crystal; symmetry; theory; RI at 589 nm (polarization ⊥ c); nc(589 nm)
Gd6WO12; R-3; r²SCAN shifted to the HSE06 gap; 2.13; 2.09